Computed values

Within r²SCAN, MnCoAl2 (I4/mmm) is found to have a cell volume V (Z = 2) of 100.3 Å³.
Within PBEsol, CsTa68S8 (P4/mmm) is found to have a cell volume V (77 atoms) of 1459 Å³.
BaZnO2 (P3121) was studied in r2SCAN+rVV10, where its cell volume V (12 atoms) equals 199.0 Å³.
Within MACE-MPA-0 (machine-learned potential), Ta3Ir6Cu2Au (Immm) is found to have a cell volume V of 360.0 Å³, a number of atoms in the cell of 24 and a volume per atom of 15.00 Å³.
HfTaIr (P4/nmm) was studied in PBE, where its cell volume V equals 112.9 Å³ and its number of atoms in the cell equals 6.
Bi3TiAl2O9 (P-3m1) was studied in MACE-MPA-0 (machine-learned potential), where its cell volume V (15 atoms) equals 172.1 Å³.
Within MACE-MPA-0 (machine-learned potential), Li2AgCu2Cl5 (C2/m) is found to have a cell volume V (Z = 2) of 477.0 Å³ and a volume per atom of 23.85 Å³.
Within r²SCAN, BaSr2(PO4)2 (R3m) is found to have a cell volume V (hexagonal axes) of 529.2 Å³ and a number of atoms in the cell of 39.
Mg3O2S (P-3m1) was studied in PBEsol, where its cell volume V (6 atoms) equals 71.23 Å³.
Y2STe2 (Amm2) was studied in LDA, where its cell volume V (10 atoms) equals 319.6 Å³.
Within PBEsol, Zn2TaN3 (C2/m) is found to have a cell volume V of 247.7 Å³, a number of formula units Z of 4 and a volume per atom of 10.32 Å³.
Ni2AuSn (I4/mmm) was studied in LDA, where its cell volume V equals 222.4 Å³, its number of atoms in the cell equals 16 and its volume per atom equals 13.90 Å³.